Calculated properties

SnPbS4 [P21/c] by OFR2 => unit cell volume 311.8 Å³, number of atoms in the cell 12
rhombohedral KLaSeTe [R3m] by BLYP => unit cell volume (hexagonal axes, Z = 3) 457.9 Å³, volume per atom 38.16 Å³
tetragonal ordered CdS0.5Te0.5 [P-4m2] by PBE+D3(BJ) => cell volume V 118.8 Å³, number of atoms in the cell 4, volume per atom 29.71 Å³
beta-cobalt by MACE-MPA-0 (machine-learned potential) => unit cell volume (4 atoms) 43.60 Å³, volume per atom 10.90 Å³
orthorhombic Ca2Sr2NF5 [Immm] by hybrid DFT (HSE06) => volume of the conventional unit cell (Z = 2) 332.4 Å³, volume per atom 16.62 Å³
chalcopyrite silver gallium telluride by hybrid DFT (HSE06) => unit cell volume (Z = 4) 494.2 Å³
rhombohedral Sc8C3P4 [R-3m] by DFT (r2SCAN) => unit cell volume (hexagonal axes) 759.6 Å³, number of formula units Z 3
Dy3S2Cl5 [Pnma] by DFT (r2SCAN) => volume of the conventional unit cell 932.4 Å³, number of formula units Z 4
Th3P4-type La3Te4 by AM05 => unit cell volume 867.4 Å³, number of atoms in the cell 28
orthorhombic NiPdPtFe [Pmmm] by optB86b-vdW => unit cell volume (Z = 1) 53.38 Å³
tetragonal Pd2YSi2 [I4/mmm] by DFT (r2SCAN) => unit cell volume 169.7 Å³, number of atoms in the cell 10
Ag2CdGeSSe3 [Amm2] by hybrid DFT (HSE06) => unit cell volume (32 atoms) 824.0 Å³, volume per atom 25.75 Å³
tetragonal lanthanum dicarbide [I4/mmm] by DFT (r2SCAN) => unit cell volume (Z = 2) 102.5 Å³
rhombohedral CaSr2Ra [R-3m] by DFT (PBEsol) => unit cell volume (hexagonal axes) 623.9 Å³, number of formula units Z 3, volume per atom 51.99 Å³
tetragonal Rb5O2Cl [I4/mcm] by r2SCAN+rVV10 => unit cell volume (32 atoms) 841.6 Å³
rhombohedral V3LiO6 [R3] by DFT (r2SCAN) => unit cell volume (hexagonal axes) 286.5 Å³, number of atoms in the cell 30, volume per atom 9.550 Å³